DFT results

Task: estimate the rigid-ion Morse (force field) result for ZrSi$_{2}$O$_{6}$ [C222].
Answer: unit cell volume (18 atoms) 319.3 Å³ and volume per atom 17.74 Å³

Q: What does B3LYP give for LuY$_{3}$In$_{4}$(AsO$_{4}$)$_{8}$ [I$\bar{4}$2m]?
A: The cell volume (Z = 2) is 1237 Å³ and the volume per atom is 12.89 Å³.